Simulation summary

Crystal & Space group & Functional & Remark & Unit cell volume [Å³] & Number of atoms in the cell \\
\hline
trigonal Se & P3121 & PBEsol & doubtful: it relaxed to a cell whose proportions differ from the given one's by over 8% & 72.04 & 3 \\